Computed values

K3Mo10O30 (C2/m) was studied in vdW-DF2, where its volume of the conventional unit cell (Z = 2) equals 1296 Å³.

FeHfZrS5 (No. 12) was studied in r2SCAN+rVV10, where its volume of the conventional unit cell (Z = 4) equals 652.8 Å³.

Within DFT-r2SCAN, TaZnAl2 (No. 119) is found to have a volume of the conventional unit cell of 123.8 Å³, a number of atoms in the cell of 8 and a volume per atom of 15.47 Å³.

Within DFT-PBEsol, Hg2Mg3S4Se (No. 160) is found to have a volume of the conventional unit cell (hexagonal axes) of 732.2 Å³, a number of atoms in the cell of 30 and a volume per atom of 24.41 Å³.

AgCuSn2 (P-3m1) was studied in DFT-PBEsol, where its volume of the conventional unit cell (4 atoms) equals 81.41 Å³.

Yb3Al2O5F2 (No. 139) was studied in DFT-r2SCAN, where its volume of the conventional unit cell equals 272.4 Å³ and its number of atoms in the cell equals 24.

Zr3GeO8 (No. 121) was studied in rigid-ion Morse (force field), where its volume of the conventional unit cell (24 atoms) equals 265.9 Å³.

Within DFT-r2SCAN, MgZrZnGa (No. 47) is found to have a volume of the conventional unit cell of 70.96 Å³, a number of formula units Z of 1 and a volume per atom of 17.74 Å³.

Cu2RuO6 (No. 2) was studied in DFT-r2SCAN, where its volume of the conventional unit cell equals 200.3 Å³, its number of formula units Z equals 2 and its volume per atom equals 11.13 Å³.

niobium dicarbide (No. 191) was studied in DFT-HSE06, where its volume of the conventional unit cell (3 atoms) equals 26.37 Å³ and its volume per atom equals 8.789 Å³.

Within r2SCAN+U, MgGaTiO4 (No. 91) is found to have a volume of the conventional unit cell of 296.0 Å³, a number of formula units Z of 4 and a volume per atom of 10.57 Å³.

Within GFN1-xTB (tight binding), ordered AlAs0.75P0.25 (No. 221) is found to have a volume of the conventional unit cell (8 atoms) of 132.6 Å³.

Within PET-OMAD-S (machine-learned potential), Au3Ge (No. 221) is found to have a volume of the conventional unit cell of 69.08 Å³ and a number of formula units Z of 1.

Within optB88-vdW, Au3SbSeTe3 (No. 160) is found to have a volume of the conventional unit cell (hexagonal axes, Z = 3) of 667.5 Å³ and a volume per atom of 27.81 Å³.

MgPd3Te4 (No. 164) was studied in DFT-r2SCAN, where its volume of the conventional unit cell equals 181.8 Å³ and its number of atoms in the cell equals 8.

Na2WTcO6 (R3) was studied in DFT-r2SCAN, where its volume of the conventional unit cell (hexagonal axes, Z = 3) equals 376.2 Å³.

Within HSE12s, PtCu2Al (No. 216) is found to have a volume of the conventional unit cell of 212.2 Å³, a number of atoms in the cell of 16 and a volume per atom of 13.26 Å³.

Within DFT-r2SCAN, Rb2NaVO4 (No. 11) is found to have a volume of the conventional unit cell (Z = 2) of 281.3 Å³.

GeSiN2O (Cm) was studied in MACE-MPA-0 (machine-learned potential), where its volume of the conventional unit cell (20 atoms) equals 262.6 Å³.

Within DFT-PBE, ordered Cs1.5Rb0.5Se3 (No. 8) is found to have a volume of the conventional unit cell (20 atoms) of 785.9 Å³ and a volume per atom of 39.30 Å³.

Within DFT-PBE, PrCr4Al8 (No. 139) is found to have a volume of the conventional unit cell (26 atoms) of 413.1 Å³.

Within DFT-PBEsol, LaSeO (No. 64) is found to have a volume of the conventional unit cell (Z = 8) of 486.1 Å³.

Within DFT-r2SCAN, ScZr7 (No. 71) is found to have a volume of the conventional unit cell of 376.3 Å³ and a number of atoms in the cell of 16.

CaY2CBr4 (No. 164) was studied in DFT-r2SCAN, where its volume of the conventional unit cell equals 218.2 Å³ and its number of formula units Z equals 1.